First-principles data

We ran rev-vdW-DF2 on rhombohedral Sr2PdAl in R3m and found that its D(E) averaged from about 0.2 eV below to about 0.2 eV above EF is 0.812 states/eV per atom and its average Fermi velocity is 4.045 10⁵ m/s.

When the (101) surface plane of orthorhombic LiRa3Ti5Ta3O21 in Cmc2_1 is calculated with r²SCAN, the surface energy is 1.02 J/m2.

When tetragonal Pd9CuSb2 in P4/mmm is calculated with r²SCAN, the (ρλ)_max (worst transport axis) is 19.9 ×10⁻¹⁶ Ω m².

When orthorhombic SrY4S6 in Cmcm is calculated with r²SCAN, the Y 4d orbital occupancy per atom is 2.0, the S 3p orbital occupancy per atom is 4.8 and the occupied S 3p band center relative to the Fermi level is -4.56 eV.

When triclinic C20H14N2O8 in P-1 is calculated with r2SCAN+rVV10, the N 2p orbital occupancy per atom is 3.0 and the occupied N 2p band center relative to the valence band maximum is -6.94 eV.

When Ti6N in P-31m is calculated with HSE06, the D(E) averaged from about 0.2 eV below to about 0.2 eV above EF is 0.438 states/eV per atom, the Voigt–Reuss–Hill shear modulus is 94.31 GPa, the modulus of elasticity (Hill average) is 234.6 GPa, the stiffness matrix element C11 is 281.4 GPa, the stiffness matrix element C12 is 89.57 GPa and the stiffness matrix element C13 is 78.73 GPa.

When monoclinic Hf2Se3 in Cc is calculated with Meep, on r2SCAN, the 365 nm extinction ratio as a wire-grid polarizer is 12.6 dB and the wire grid polarizer transmission (365 nm) is 72 %.

When tetragonal ScMgPd4Ga2 in P4/mmm is calculated with r²SCAN, the ε″ (interband, 3 eV) is 11 and the ε″ (interband, 5 eV) is 7.2.

When monoclinic AgFe2Cl8 in C2/m is calculated with r2SCAN+U+rVV10, the closest Fe–Cl contact distance is 2.15 Å and the closest Ag–Cl contact distance is 2.43 Å.

When orthorhombic CsNaTiF6 in Pbcm is calculated with HSE06, the ε∞ is 2.11, the refraction index is 1.45, the linear birefringence is 0.010, the normal-incidence reflectance below the band gap is 0.034 and the αel is 9.66 Å³ per formula unit.

We ran r2SCAN+rVV10 on monoclinic CaNpO4 in C2/m (remark: the magnetic order is undecided) and found that its maximum on-site magnetic moment is 0.95 μB and its magnetization is 0.15 T.

We ran r2SCAN + spin-orbit coupling on electrons in MgSiO3 in Pbcn and found that its maximum power factor per unit relaxation time (PF/τ) at 300 K is 2.8 ×10¹⁰ W/(m K² s), its maximum power factor per unit relaxation time (PF/τ) at 600 K is 7.7 ×10¹⁰ W/(m K² s) and its maximum power factor per unit relaxation time (PF/τ) at 900 K is 14 ×10¹⁰ W/(m K² s).

When L21 CeCu2In is calculated with r²SCAN, the 1D u_rms(Ce) at 298 K is 0.087 Å, the 1D u_rms(Cu) at 298 K is 0.135 Å and the 1D u_rms(In) at 298 K is 0.088 Å.

We ran r²SCAN on BaSrPuO6 in P312 and found that its me* along c is 38 m_e.

When H(i) in baghdadite (Ca3ZrSi2O9) (optimal growth conditions for forming the defect) is calculated with r2SCAN with HSE06 band edges, the E_form at the VBM (q = +1) is -2.11 eV, the E_form at the VBM (q = -1) is 6.25 eV and the E_form at the VBM (q = -2) is 12.74 eV.

When hexagonal La5Ge3 in P6_3/mcm is calculated with SCAN, the magnetic moment is 0.36 Bohr magnetons per atom.

We ran r²SCAN on the (001) surface plane of orthorhombic ZrVMo in Imma and found that its vacuum work function is 3.63 eV.

We ran r2SCAN with HSE06 band edges on ScSi on Si(001), with segregated Au (remark: this method failed its lab check) and found that its n-SBH is 0.52 eV and its p-SBH is 0.60 eV.

When monoclinic AgGaSi3H2Br3 in C2/m is calculated with r²SCAN, the magnetic moment is 0.00 Bohr magnetons per atom.

We ran r2SCAN+rVV10 on C26H26Br2CuN6O2S2 in P-1 and found that its average net Bader charge per N atom is -1.33 e, its average net Bader charge per H atom is 0.14 e, its average net Bader charge per Cu atom is 1.18 e, its average net Bader charge per C atom is 0.27 e, its average net Bader charge per O atom is -1.23 e and its average net Bader charge per S atom is 0.10 e.

When Y3Ag3TeS8 in R-3m is calculated with HSE06, the calculated smallest direct band-gap energy Eg,dir is 2.23 eV, the calculated band gap with SOC is 2.16 eV and the calculated minimum direct band gap with spin-orbit coupling is 2.16 eV.

When Ca2Pt7GaAs3 in I-4m2 is calculated with r²SCAN, the average net Bader charge per Ca atom is 1.46 e, the average net Bader charge per Pt atom is -0.54 e, the average net Bader charge per Ga atom is 0.98 e and the average net Bader charge per As atom is -0.04 e.

We ran r²SCAN on tetragonal BaAuGa3 in I4mm and found that its Ba 5p orbital occupancy per atom is 5.9, its occupied Ba 5p band center relative to the Fermi level is -13.41 eV, its Au 5d orbital occupancy per atom is 9.6, its occupied Au 5d band center relative to the Fermi level is -4.99 eV, its Ga 4s orbital occupancy per atom is 1.3 and its occupied Ga 4s band center relative to the Fermi level is -6.03 eV.

We ran r²SCAN on orthorhombic LaIrGeSi in Cmcm and found that its bare Drude plasma energy is 4.60 eV, its minimum principal-axis bare plasma energy ħω_p,min is 2.73 eV, its lowest plasmon excitation energy is 15.55 eV, its solar energy absorption of an opaque layer is 45 %, its light transmittance τv of a 10 nm layer is 32 % and its spectral width of the hyperbolic regime is 0.00 eV.